DFT results

r²SCAN predicts that RhBaAsF (P4/nmm) has a ΔE_hull of 0.0 meV atom⁻¹, an energy of cohesion of 4.97 eV atom⁻¹, a DOS at the Fermi level of 0.32 per eV per atom, an unenhanced Sommerfeld coefficient γ of 3.00 mJ/(mol K²) and a density of 6.71 g/cm3.

r²SCAN gives BiSnAg2 (P4/mmm) a ΔE_hull of 195 meV atom⁻¹, an energy of cohesion of 2.63 eV atom⁻¹, a DOS at the Fermi level of 0.38 per eV per atom, an unenhanced Sommerfeld coefficient γ of 3.56 mJ/(mol K²), a density of 9.68 g/cm3 and a formation enthalpy with spin-orbit coupling of 0.207 eV atom⁻¹.